With DFT (r2SCAN), we obtain for Ca3NdO4 (#221) a cell volume V (Z = 1) of 115.3 Å³.

With SevenNet-l3i5 (machine-learned potential), we obtain for In2GaAl3As6 (#157) a cell volume V (12 atoms) of 306.7 Å³.

With PET-OMat-S (machine-learned potential), we obtain for HfVN2 (P-6) a volume of the conventional unit cell (Z = 3) of 132.0 Å³.

Calculations on GdIr2P2 (#154) with PBE+U yield a conventional cell volume (15 atoms) of 274.9 Å³.

Calculations on CsCl-type DyMg with DFT (r2SCAN) yield a volume of the conventional unit cell of 54.40 Å³, a number of atoms in the cell of 2 and a volume per atom of 27.20 Å³.

Calculations on BaIr2 (#212) with DFT-PBEsol yield a volume of the unit cell (12 atoms) of 299.8 Å³ and a volume per atom of 24.98 Å³.

Calculations on ZrTi2AgC (P4/mmm) with DFT (r2SCAN) yield a conventional cell volume of 80.05 Å³, a number of atoms in the cell of 5 and a volume per atom of 16.01 Å³.

With r2SCAN+rVV10, we obtain for LiGaP2S6 (#149) a cell volume (Z = 1) of 198.3 Å³.